We ran r²SCAN+rVV10 and r²SCAN on Mg3O12Si4 (Cc) and found that its main Raman peak position is 199 cm-1, its integrated intensity of the strongest Raman line as a percentage of the total is 26, its Raman efficiency dS/dΩ of the most intense line is 22 ×10⁻⁹ per cm per sr, its total Raman scattering efficiency S is 87 ×10⁻⁹ per cm per sr and its mean ε∞ is 2.43.
We ran r²SCAN+rVV10 and r²SCAN on Ga2GeTe (I-42d) and found that its main Raman peak position is 176 cm-1, its integrated intensity of the strongest Raman line as a percentage of the total is 31, its Raman efficiency dS/dΩ of the most intense line is 6000 ×10⁻⁹ per cm per sr, its total Raman scattering efficiency S is 20000 ×10⁻⁹ per cm per sr and its mean ε∞ is 13.57.
When orthorhombic BaCu2Se2 is calculated with r2SCAN meta-GGA, the main Raman peak position is 73 cm-1, the integrated intensity of the strongest Raman line as a percentage of the total is 19, the Raman efficiency dS/dΩ of the most intense line is 870 ×10⁻⁹ per cm per sr, the total Raman scattering efficiency S is 4500 ×10⁻⁹ per cm per sr and the mean ε∞ is 8.97.
When Zn4Te3Se (P-43m) is calculated with r²SCAN+rVV10 and r²SCAN, the main Raman peak position is 184 cm-1, the integrated intensity of the strongest Raman line as a percentage of the total is 69, the Raman efficiency dS/dΩ of the most intense line is 150 ×10⁻⁹ per cm per sr, the total Raman scattering efficiency S is 220 ×10⁻⁹ per cm per sr and the mean ε∞ is 7.52.
When GeIn2Li2S6 (Cc) is calculated with r2SCAN meta-GGA, the main Raman peak position is 397 cm-1, the integrated intensity of the strongest Raman line as a percentage of the total is 13, the Raman efficiency dS/dΩ of the most intense line is 380 ×10⁻⁹ per cm per sr, the total Raman scattering efficiency S is 3000 ×10⁻⁹ per cm per sr and the mean ε∞ is 4.79.
We ran r²SCAN+rVV10 and r²SCAN on As2Sr2Zn (Cmc2_1) and found that its main Raman peak position is 99 cm-1, its integrated intensity of the strongest Raman line as a percentage of the total is 25, its Raman efficiency dS/dΩ of the most intense line is 1100 ×10⁻⁹ per cm per sr, its total Raman scattering efficiency S is 4300 ×10⁻⁹ per cm per sr and its mean ε∞ is 9.06.
When Be2GeSiN4 (I-4) is calculated with r2SCAN meta-GGA, the main Raman peak position is 697 cm-1, the integrated intensity of the strongest Raman line as a percentage of the total is 66, the Raman efficiency dS/dΩ of the most intense line is 260 ×10⁻⁹ per cm per sr, the total Raman scattering efficiency S is 390 ×10⁻⁹ per cm per sr and the mean ε∞ is 4.59.